Simulation summary

According to r2SCAN, Ag2AlCr2S6 (space group C2/m) has a N(E_F) of 0.076 per eV per atom.